DFT results

Ca2MgMnSe4 (space group P2/m); r2SCAN; phonon entropy S<sub>ph</sub>(50 K) 27.2 J/(mol K); phonon entropy S<sub>ph</sub>(100 K) 97.6 J/(mol K); phonon entropy S<sub>ph</sub>(200 K) 210.4 J/(mol K); phonon entropy S<sub>ph</sub>(298 K) 284.8 J/(mol K); phonon entropy S<sub>ph</sub>(600 K) 420.8 J/(mol K); phonon entropy S<sub>ph</sub>(1000 K) 521.6 J/(mol K)
Y<sub>3</sub>Ni<sub>3</sub>Cd<sub>2</sub>N<sub>2</sub> (space group #166); PBEsol+DMFT; electronic specific-heat coefficient γ 11.84 mJ/(mol K²)
BaMg<sub>9</sub>Ga<sub>2</sub> (space group #141); r2SCAN; convex hull distance ΔE<sub>hull</sub> 23 meV per atom; cohesive energy 2.08 eV/atom; DOS at the Fermi level 0.40 per eV per atom; Sommerfeld parameter γ from the bare DOS at E<sub>F</sub> 11.3 mJ/(mol K²); ρ 2.88 g/cc
YHfTiIr<sub>2</sub> (space group #119); r2SCAN; convex hull distance ΔE<sub>hull</sub> 45 meV per atom; cohesive energy 6.76 eV/atom; DOS at the Fermi level 0.87 per eV per atom; Sommerfeld parameter γ from the bare DOS at E<sub>F</sub> 10.20 mJ/(mol K²); ρ 11.36 g/cc; formation energy with SOC -0.884 eV/atom
CSi<sub>5</sub> (space group #44); r2SCAN; softest optical mode frequency at q = 0 (negative if unstable) 139.4 1/cm; coefficient of linear expansion at room temperature averaged over the three principal axes 2.772 ppm/K; Grüneisen coefficient at a temperature of 300 K 0.528; molar heat capacity at constant pressure and 300 K 110.16 J/(mol K); third-law entropy at 298.15 K 96.18 J/(mol K)
ordered Sr<sub>0.5</sub>Ca<sub>0.5</sub>F<sub>2</sub> (space group #166); r2SCAN; phonon entropy S<sub>ph</sub>(50 K) 3.9 J/(mol K); phonon entropy S<sub>ph</sub>(100 K) 18.0 J/(mol K); phonon entropy S<sub>ph</sub>(200 K) 50.4 J/(mol K); phonon entropy S<sub>ph</sub>(298 K) 75.6 J/(mol K); phonon entropy S<sub>ph</sub>(600 K) 124.8 J/(mol K); phonon entropy S<sub>ph</sub>(1000 K) 162.3 J/(mol K)
CoRhF6 (space group P-1); r2SCAN+U; molar heat capacity at constant volume at 50 K 27.2 J/(mol K); molar heat capacity at constant volume at 100 K 74.4 J/(mol K); molar heat capacity at constant volume at 200 K 135.2 J/(mol K); molar heat capacity at constant volume at 298 K 163.2 J/(mol K); molar heat capacity at constant volume at 600 K 188.8 J/(mol K); molar heat capacity at constant volume at 1000 K 195.2 J/(mol K)
CaRh5As2 (space group Immm); r2SCAN, quasi-harmonic to first order, at constant pressure, with the electrons' part, if any; C<sub>P</sub> (r²SCAN, T = 300 K) 196.0 J/(mol K)
La<sub>2</sub>ZnSi<sub>3</sub> (space group #69); r2SCAN; convex hull distance ΔE<sub>hull</sub> 0.0 meV per atom; cohesive energy 4.65 eV/atom; DOS at the Fermi level 0.22 per eV per atom; Sommerfeld parameter γ from the bare DOS at E<sub>F</sub> 3.06 mJ/(mol K²); ρ 5.42 g/cc
Co<sub>3</sub>Ni (space group #59); PBEsol+DMFT; electronic specific-heat coefficient γ 73.88 mJ/(mol K²)
CaMg<sub>2</sub>In<sub>5</sub> (space group #139); r2SCAN; convex hull distance ΔE<sub>hull</sub> 26 meV per atom; cohesive energy 2.46 eV/atom; DOS at the Fermi level 0.38 per eV per atom; Sommerfeld parameter γ from the bare DOS at E<sub>F</sub> 7.12 mJ/(mol K²); ρ 5.65 g/cc
Sr<sub>2</sub>Cu<sub>2</sub>O<sub>5</sub> (space group #55); r2SCAN; convex hull distance ΔE<sub>hull</sub> 55 meV per atom; cohesive energy 4.61 eV/atom; DOS at the Fermi level 0.24 per eV per atom; Sommerfeld parameter γ from the bare DOS at E<sub>F</sub> 4.95 mJ/(mol K²); ρ 5.75 g/cc
ThMn4Al8 (space group I4/mmm); r2SCAN; convex hull distance ΔE<sub>hull</sub> 0.0 meV per atom; cohesive energy 4.01 eV/atom; DOS at the Fermi level 0.44 per eV per atom; Sommerfeld parameter γ from the bare DOS at E<sub>F</sub> 13.5 mJ/(mol K²); ρ 5.34 g/cc; formation energy with SOC -0.351 eV/atom
Ba<sub>2</sub>Zn<sub>3</sub>Ga<sub>5</sub> (space group #115); r2SCAN; convex hull distance ΔE<sub>hull</sub> 34 meV per atom; cohesive energy 2.67 eV/atom; DOS at the Fermi level 0.40 per eV per atom; Sommerfeld parameter γ from the bare DOS at E<sub>F</sub> 9.4 mJ/(mol K²); ρ 6.18 g/cc
Fe5B2Pb (space group I4/mcm); PBEsol+DMFT; electronic specific-heat coefficient γ 119.12 mJ/(mol K²)
Pt<sub>3</sub>IrS<sub>8</sub> (space group #166); r2SCAN+rVV10; convex hull distance ΔE<sub>hull</sub> 63 meV per atom; cohesive energy 4.62 eV/atom; DOS at the Fermi level 0.43 per eV per atom; Sommerfeld parameter γ from the bare DOS at E<sub>F</sub> 12.1 mJ/(mol K²); ρ 7.44 g/cc; formation energy with SOC -0.408 eV/atom